Computed values

Calculations on VFe3 in Pm-3m with EV93 (remark: doubtful) yield an average DOS within approximately ±0.2 eV of the Fermi level of 1.012 states/eV per atom, a ⟨v_F⟩ of 2.304 10⁵ m/s, a spin polarisation in the vicinity of the Fermi level of -87.48 % and a highest spin magnetic moment among all atomic sites of 2.168 Bohr magnetons.

Calculations on rhombohedral LaNiO3 (+3% biaxial strain in the (0001) plane) with PBEsol yield an average DOS within approximately ±0.2 eV of the Fermi level of 0.436 states/eV per atom, an E(ε) − E(0) of 17.20 meV atom⁻¹ and an average in-plane stress (tensile positive) of 8.369 GPa.

Calculations on B2 YZn with LDA yield an average DOS within approximately ±0.2 eV of the Fermi level of 1.183 states/eV per atom and a ⟨v_F⟩ of 2.733 10⁵ m/s.

With PBEsol, we obtain for ZrNbRu2 in P4/mmm, no. 123 an average DOS within approximately ±0.2 eV of the Fermi level of 0.948 states/eV per atom and a ⟨v_F⟩ of 2.906 10⁵ m/s.

Calculations on Sr2AuZn in P21/m, no. 11 with LDA yield an average DOS within approximately ±0.2 eV of the Fermi level of 0.600 states/eV per atom.

With optB86b-vdW, we obtain for CaZnPtGe2 in I-4m2, no. 119 an average DOS within approximately ±0.2 eV of the Fermi level of 0.339 states/eV per atom.

Calculations on LiCuAg3Zn4 in Imm2, no. 44 (+1% biaxial strain in the (010) plane) with PBEsol yield an average DOS within approximately ±0.2 eV of the Fermi level of 0.270 states/eV per atom, an E(ε) − E(0) of 1.559 meV atom⁻¹ and an average in-plane stress (tensile positive) of 1.711 GPa.

With HSEsol, we obtain for Nb2MoAl in P42/mmc an average DOS within approximately ±0.2 eV of the Fermi level of 0.632 states/eV per atom.

Calculations on ZrPtAl in P-62m, no. 189 with vdW-DF3-opt1 yield an average DOS within approximately ±0.2 eV of the Fermi level of 0.467 states/eV per atom.

With HSE12s, we obtain for Ti5Cr in Cmmm an average DOS within approximately ±0.2 eV of the Fermi level of 0.808 states/eV per atom.

With LDA (VWN), we obtain for FeCo2Sn in P4/mmm an average DOS within approximately ±0.2 eV of the Fermi level of 1.056 states/eV per atom, a ⟨v_F⟩ of 2.191 10⁵ m/s, a spin polarisation in the vicinity of the Fermi level of -63.35 % and a highest spin magnetic moment among all atomic sites of 2.731 Bohr magnetons.

Calculations on NbCr7 in I4/mmm with r2SCAN-L yield an average DOS within approximately ±0.2 eV of the Fermi level of 0.662 states/eV per atom.

With PBEsol, we obtain for Fe7Ni3 in C2/m an average DOS within approximately ±0.2 eV of the Fermi level of 1.202 states/eV per atom, a spin polarisation in the vicinity of the Fermi level of -7.11 % and a highest spin magnetic moment among all atomic sites of 2.328 Bohr magnetons.

With r2SCAN, we obtain for In2B2P3As in P-4m2 an average DOS within approximately ±0.2 eV of the Fermi level of 0.095 states/eV per atom.

With LDA, we obtain for Ta2WN3 in Amm2 an average DOS within approximately ±0.2 eV of the Fermi level of 0.348 states/eV per atom.

Calculations on a (0001)-cut slab of Pt3Ag2 (about 12 Å thick, with Ni for the outermost Pt) with rev-vdW-DF2 yield an average DOS within approximately ±0.2 eV of the Fermi level of 1.606 states/eV per atom, a spin polarisation in the vicinity of the Fermi level of -76.07 % and a highest spin magnetic moment among all atomic sites of 0.572 Bohr magnetons.